potassium ruthenium antimonide (K2RuSb2) (Ibam, #72) by DFT-r2SCAN -> volume of the conventional unit cell 697.4 Å³, number of atoms in the cell 20
rubidium potassium magnesium chloride (RbKMgCl4) (Pnma, #62) by DFT-r2SCAN -> unit cell volume (Z = 4) 1007 Å³